Formula & Space group & Method & Remark & Wavenumber of the lowest-lying optical phonon at the Brillouin zone centre (negative if imaginary) [cm-1] \\
\hline
Hf2CrN & P63/mmc & HSE06 & not the ground state; doubtful & 30.90 \\